r2SCAN, of the electrons alone, at long wavelengths gives Na₂(BF₄)(BH₄) (P3m1) an index of refraction of 1.375 and a Δn of 0.012.